Computed values

Crystal, Space group, System, Theory, Result
BiSe2, C2/m, -, r²SCAN+rVV10, "calculated direct gap Eg,dir with spin-orbit coupling included 0.28 eV"
BaGeO6Te, #163, conduction-band electrons, HSE06 with spin–orbit coupling, "S (600 K, doping 1e+18 cm⁻³) -492 μV/K; S (600 K, doping 1e+19 cm⁻³) -296 μV/K; S (600 K, doping 1e+20 cm⁻³) -125 μV/K"
Ca3Au3Si, C2/m, -, r2SCAN, principal component of the electric field gradient at the silicon site 2.49 ×10²¹ V/m²
Rh4CuGa3, R-3m, -, r2SCAN, principal component of the electric field gradient at the copper site -0.44 ×10²¹ V/m²; Cu-site field-gradient asymmetry parameter 0.00; Cu quadrupolar coupling magnitude 2.33 MHz; highest nuclear quadrupole resonance frequency of copper 1.16 MHz
AgO8Se2Y, #148, -, r2SCAN, calculated minimum direct band gap 3.51 eV
Na2O4RhTl, #10, -, r2SCAN, O 2p orbital occupancy per atom 5.0; occupied O 2p band center relative to the valence band maximum -3.52 eV
Cu2O4Zn3, #29, -, "PET-MAD, harmonic, on a structure that the potential relaxed and DFT didn't", "frequency of the softest zone-centre optic mode with a machine-learning interatomic potential (negative when imaginary) 21 cm⁻¹; ω_max(Γ) (MLIP, no LO-TO splitting) 697 cm⁻¹; lowest cell-doubling zone-boundary phonon frequency (MLIP, imaginary modes shown as negative) 9 cm⁻¹; frequency of the most unstable phonon mode with a machine-learned interatomic potential (negative, or 0 if all modes are stable) 0 cm⁻¹; phonon ω_max (MLIP) 697 cm⁻¹; average vibrational frequency calculated with a machine-learned force field 300 cm⁻¹"
CrO(PO4), P-1, -, r²SCAN+U, net magnetic moment μ 0.00 μ_B/atom